DFT results

GGA-PBEsol run on NbMoCN in R3m finished: cell volume V (hexagonal axes, Z = 3) = 127.0 Å³, volume per atom = 10.58 Å³
r²SCAN run on La₁₀Os₇Ir₃Si₁₀ in Pmm2 finished: unit cell volume = 648.0 Å³, number of atoms in the cell = 30